DFT results

## YZnAlC2 (P3m1, No. 156)
DFT (r2SCAN) results
energy of formation: -0.3 eV per atom

## CaSi2 (P63/mmc)
DFT (r2SCAN) results
energy of formation: -0.4 eV per atom
expt.: CaSi2 (R-3m): formation enthalpy -151.04 kJ/mol